{"formula": "NiSc", "sg": "Cmcm", "xc": "r2SCAN", "C11 [GPa]": 112, "C12 [GPa]": 71.7, "C13 [GPa]": 95.1, "C22 [GPa]": 151, "C23 [GPa]": 98.0, "C33 [GPa]": 145}
{"formula": "Ba2GaSe4", "sg": "P21/c", "xc": "r2SCAN+rVV10", "C46 [GPa]": -1.4}
{"formula": "Sn2Ta3Ti3", "sg": "R32", "xc": "r2SCAN", "C11 [GPa]": 209, "C12 [GPa]": 114, "C13 [GPa]": 129, "C33 [GPa]": 170, "C44 [GPa]": 50.3, "C14 [GPa]": 17.0}
{"formula": "Ga2InTi9", "sg": "P4/mmm", "xc": "r2SCAN", "C11 [GPa]": 156, "C12 [GPa]": 80.9, "C13 [GPa]": 89.7, "C33 [GPa]": 163, "C44 [GPa]": 89.8, "C66 [GPa]": 92.1}
{"formula": "Sc2Zn5Zr", "sg": "I4/mmm", "xc": "r2SCAN", "C11 [GPa]": 157, "C12 [GPa]": 38.4, "C13 [GPa]": 82.9, "C33 [GPa]": 114, "C44 [GPa]": 60.6, "C66 [GPa]": 27.1}
{"formula": "Au2La3Si4", "sg": "C2/m", "xc": "r2SCAN", "C44 [GPa]": 62.2, "C55 [GPa]": 57.7, "C66 [GPa]": 59.8, "C15 [GPa]": -17.2, "C25 [GPa]": -5.1, "C35 [GPa]": -18.0}
{"formula": "Cu2MgSr2", "sg": "P4/mbm", "xc": "r2SCAN", "C11 [GPa]": 37.1, "C12 [GPa]": 32.2, "C13 [GPa]": 26.1, "C33 [GPa]": 50.3, "C44 [GPa]": 24.0, "C66 [GPa]": 23.2}
{"formula": "B4ErRh", "sg": "Pbam", "xc": "r2SCAN", "C11 [GPa]": 487, "C12 [GPa]": 114, "C13 [GPa]": 109, "C22 [GPa]": 485, "C23 [GPa]": 113, "C33 [GPa]": 407}
{"formula": "CoCr3O24P6Te2", "sg": "P1", "xc": "r2SCAN+U", "C24 [GPa]": -4.7, "C25 [GPa]": -6.5, "C26 [GPa]": 1.3, "C34 [GPa]": -5.0, "C35 [GPa]": 0.0, "C36 [GPa]": -4.2}
{"formula": "InMgNbRu", "sg": "F-43m", "xc": "r2SCAN", "C11 [GPa]": 190, "C12 [GPa]": 134, "C44 [GPa]": 73.7}
{"formula": "Co2La4Mg5", "sg": "P2/m", "xc": "r2SCAN", "C44 [GPa]": 14.9, "C55 [GPa]": 8.8, "C66 [GPa]": 8.8, "C15 [GPa]": 3.3, "C25 [GPa]": 0.9, "C35 [GPa]": 1.0}
{"formula": "AuIn", "sg": "Cmcm", "xc": "r2SCAN", "C11 [GPa]": 89.3, "C12 [GPa]": 54.5, "C13 [GPa]": 79.8, "C22 [GPa]": 134, "C23 [GPa]": 85.2, "C33 [GPa]": 129}
{"formula": "InNb2Pd", "sg": "Pmma", "xc": "r2SCAN", "C44 [GPa]": 64.2, "C55 [GPa]": 45.0, "C66 [GPa]": 39.9}
{"formula": "Hf8Rh3Ag", "sg": "P4/mmm", "xc": "r2SCAN", "C11 [GPa]": 222, "C12 [GPa]": 110, "C13 [GPa]": 115, "C33 [GPa]": 188, "C44 [GPa]": 76.5, "C66 [GPa]": 65.9}
{"formula": "Nb3PdAu", "sg": "I4mm", "xc": "r2SCAN", "C11 [GPa]": 257, "C12 [GPa]": 169, "C13 [GPa]": 141, "C33 [GPa]": 280, "C44 [GPa]": 56.9, "C66 [GPa]": 88.5}
{"formula": "GaN3Y4", "sg": "P63/mmc", "xc": "r2SCAN", "C11 [GPa]": 244, "C12 [GPa]": 71.6, "C13 [GPa]": 61.9, "C33 [GPa]": 228, "C44 [GPa]": 80.1}
{"formula": "Mo2W", "sg": "Fmmm", "xc": "r2SCAN", "C44 [GPa]": 170, "C55 [GPa]": 120, "C66 [GPa]": 122}
{"formula": "As2La2Ni", "sg": "P63/mmc", "xc": "r2SCAN", "C11 [GPa]": 141, "C12 [GPa]": 64.8, "C13 [GPa]": 61.3, "C33 [GPa]": 131, "C44 [GPa]": 54.6}
{"formula": "LaNiRhSn2", "sg": "P4/nmm", "xc": "r2SCAN", "C11 [GPa]": 174, "C12 [GPa]": 65.3, "C13 [GPa]": 89.9, "C33 [GPa]": 153, "C44 [GPa]": 51.9, "C66 [GPa]": 53.4}
{"formula": "S4SeSr5", "sg": "C2/m", "xc": "r2SCAN+rVV10", "C11 [GPa]": 89.6, "C12 [GPa]": 38.9, "C13 [GPa]": 29.3, "C22 [GPa]": 96.6, "C23 [GPa]": 22.4, "C33 [GPa]": 106}
{"formula": "C12H8N4O", "sg": "Fdd2", "xc": "r2SCAN+rVV10", "C44 [GPa]": 4.6, "C55 [GPa]": 1.8, "C66 [GPa]": 4.2}
{"formula": "CrMo2", "sg": "Cmcm", "xc": "r2SCAN", "C11 [GPa]": 418, "C12 [GPa]": 91.4, "C13 [GPa]": 105, "C22 [GPa]": 350, "C23 [GPa]": 179, "C33 [GPa]": 372}
{"formula": "KNaS", "sg": "Pnma", "xc": "r2SCAN", "C44 [GPa]": 22.0, "C55 [GPa]": 16.4, "C66 [GPa]": 19.1}
{"formula": "Ag5InSr", "sg": "I-4m2", "xc": "r2SCAN", "C11 [GPa]": 101, "C12 [GPa]": 61.3, "C13 [GPa]": 47.2, "C33 [GPa]": 128, "C44 [GPa]": 14.8, "C66 [GPa]": 26.1}